Calculated properties

With DFT-r2SCAN, we obtain for Ca$_{2}$ZnOsO$_{6}$ in P2$_{1}$/c, monoclinic a magnitude of m$_{s}$(Os) with SOC of 0.85 μB and a spin contribution to the total magnetic moment with SOC of 1.91 μB per formula unit.

With r2SCAN+rVV10, we obtain for Tl$_{3}$Sc$_{2}$CrTe$_{6}$ in C2/m, monoclinic a magnitude of m$_{s}$(Cr) with SOC of 3.30 μB and a spin contribution to the total magnetic moment with SOC of 3.15 μB per formula unit.

Calculations on NaSr$_{2}$PuO$_{6}$ in P2$_{1}$/c, monoclinic with DFT-r2SCAN yield a magnitude of m$_{s}$(Pu) with SOC of 1.07 μB and a spin contribution to the total magnetic moment with SOC of 0.97 μB per formula unit.

With DFT-r2SCAN, we obtain for MoPt$_{6}$Cu in P4/mmm, tetragonal a magnitude of m$_{s}$(Mo) with SOC of 0.27 μB.

With DFT-r2SCAN, we obtain for MnRhIrPt in Pmmm, orthorhombic a magnitude of m$_{s}$(Mn) with SOC of 3.76 μB.

Calculations on Ca3Na2S6U in C2/m, No. 12 with DFT-r2SCAN yield a magnitude of m$_{s}$(U) with SOC of 1.80 μB.

Calculations on Li$_{2}$ScUS$_{4}$ in P2/m, monoclinic with DFT-r2SCAN yield a magnitude of m$_{s}$(U) with SOC of 2.22 μB and a spin contribution to the total magnetic moment with SOC of 2.87 μB per formula unit.

Calculations on NaPbPdF$_{6}$ in P4$_{2}$nm, tetragonal with DFT-r2SCAN yield a magnitude of m$_{s}$(Pd) with SOC of 0.63 μB and a spin contribution to the total magnetic moment with SOC of 1.00 μB per formula unit.

Calculations on CaCeBi in I4/mmm, tetragonal with r2SCAN+rVV10 yield a magnitude of m$_{s}$(Ce) with SOC of 1.35 μB and a spin contribution to the total magnetic moment with SOC of 1.73 μB per formula unit.

Calculations on PuMg$_{3}$Rh$_{4}$ in P4/mmm, tetragonal with DFT-r2SCAN yield a magnitude of m$_{s}$(Pu) with SOC of 3.80 μB and a spin contribution to the total magnetic moment with SOC of 3.86 μB per formula unit.

Calculations on CsO6PuTa in Imma, No. 74 with r2SCAN+U yield a magnitude of m$_{s}$(Pu) with SOC of 1.96 μB.

With r2SCAN+U, we obtain for Na$_{2}$Np$_{2}$O$_{7}$ in P2$_{1}$/c, monoclinic a magnitude of m$_{s}$(Np) with SOC of 0.79 μB.

Calculations on LiAc$_{2}$CoO$_{6}$ in I4/mmm, tetragonal with r2SCAN+U yield a magnitude of m$_{s}$(Co) with SOC of 1.66 μB.

With DFT-r2SCAN, we obtain for Ra$_{2}$EuBiO$_{6}$ in R$\bar{3}$, rhombohedral a magnitude of m$_{s}$(Eu) with SOC of 5.88 μB.

Calculations on Ti$_{6}$CoBi$_{2}$ in P$\bar{6}$2m, hexagonal with DFT-r2SCAN yield a magnitude of m$_{s}$(Co) with SOC of 0.66 μB.

With r2SCAN+U+rVV10, we obtain for Tl2AgMnBr6 in R-3 a magnitude of m$_{s}$(Ag) with SOC of 0.18 μB, a magnitude of m$_{s}$(Mn) with SOC of 4.27 μB and a spin contribution to the total magnetic moment with SOC of 4.01 μB per formula unit.

With DFT-r2SCAN, we obtain for VAg$_{3}$Au$_{12}$ in P4/mmm, tetragonal a magnitude of m$_{s}$(V) with SOC of 2.57 μB.

With r2SCAN+rVV10, we obtain for Cs$_{3}$Na$_{2}$NpCl$_{9}$ in P$\bar{3}$m1, trigonal a magnitude of m$_{s}$(Np) with SOC of 2.71 μB and a spin contribution to the total magnetic moment with SOC of 2.87 μB per formula unit.

Calculations on TiWCrMn in F$\bar{4}$3m, cubic with DFT-r2SCAN yield a magnitude of m$_{s}$(Ti) with SOC of 0.32 μB, a magnitude of m$_{s}$(W) with SOC of 0.32 μB, a magnitude of m$_{s}$(Cr) with SOC of 0.82 μB, a magnitude of m$_{s}$(Mn) with SOC of 0.80 μB and a spin contribution to the total magnetic moment with SOC of 0.80 μB per formula unit.

With DFT-r2SCAN, we obtain for Pd$_{5}$Pt$_{7}$ in C2/m, monoclinic a magnitude of m$_{s}$(Pd) with SOC of 0.00 μB, a magnitude of m$_{s}$(Pt) with SOC of 0.00 μB and a spin contribution to the total magnetic moment with SOC of 0.00 μB per formula unit.

Calculations on Rb4Sc3USe8 in R-3m with r2SCAN+rVV10 yield a magnitude of m$_{s}$(U) with SOC of 2.39 μB and a spin contribution to the total magnetic moment with SOC of 2.86 μB per formula unit.

With DFT-r2SCAN, we obtain for Bi$_{6}$ZrO$_{12}$ in R$\bar{3}$, rhombohedral a magnitude of m$_{s}$(O) with SOC of 0.13 μB and a spin contribution to the total magnetic moment with SOC of 1.93 μB per formula unit.